Task: estimate the HSE06, with a shift set by hand result for Ho₂S₃ (Pnma, no. 62) (light: sun, lifetime: 1, gap: HSE06, bands: semilocal, shift: 0.33) (remark: with an input set by hand; 4f levels left out).
Answer: calculated band gap in the cell 1.50 eV
Experimentally, Ho2S3 (monoclinic, P21/m) has a band gap of 2.58 eV.